Calculated properties

monoclinic Na3Lu2P3O12 (C2/c, No. 15); r²SCAN; volume of the conventional unit cell: 1082 Å³; number of atoms in the cell: 80; volume per atom: 13.52 Å³
rhombohedral ZnCu6 (R-3, No. 148); r²SCAN; volume of the conventional unit cell (hexagonal axes): 245.8 Å³; number of formula units Z: 3
triclinic InP4O11 (P-1, No. 2); r2SCAN+rVV10; volume of the conventional unit cell: 826.2 Å³; number of formula units Z: 4
SrCu3Ru4O12 (Im-3); SevenNet-l3i5 (machine-learned potential); volume of the conventional unit cell (Z = 2): 425.2 Å³
monoclinic HgK2Se2 (C2/m, No. 12); r²SCAN; volume of the conventional unit cell: 372.9 Å³; number of atoms in the cell: 10
hexagonal NaBC (P-6m2, No. 187); r²SCAN; volume of the conventional unit cell: 28.38 Å³; number of formula units Z: 1
tetragonal Ni2CsTe2 (I4/mmm, No. 139); r²SCAN; volume of the conventional unit cell (Z = 2): 270.6 Å³; volume per atom: 27.06 Å³
monoclinic Ga2S5 (C2/m, No. 12); LDA; volume of the conventional unit cell: 278.0 Å³; number of formula units Z: 2; volume per atom: 19.86 Å³